Simulation summary

formula & space group & functional & result \\
\hline
BaYAgO$_{3}$ & P2$_{1}$/m, No. 11 & r²SCAN & energy above hull 62 meV/atom; cohesive energy 5.50 eV/atom; density 5.70 g/cm³ \\
Cs2CeAsS3Cl2 & Pnma & r2SCAN+rVV10 & energy above hull 9 meV/atom; cohesive energy 4.08 eV/atom; density 3.96 g/cm³ \\
Li$_{3}$PaS$_{4}$ & P2/c, No. 13 & r²SCAN & energy above hull 0.0 meV/atom; cohesive energy 4.56 eV/atom; density 4.06 g/cm³; formation energy with spin-orbit coupling -1.703 eV/atom \\
Ba$_{3}$Gd$_{2}$IrO$_{9}$ & P$\bar{3}$m1, No. 164 & r²SCAN & energy above hull 2 meV/atom; cohesive energy 5.87 eV/atom; density 7.45 g/cm³; formation energy with spin-orbit coupling -2.749 eV/atom \\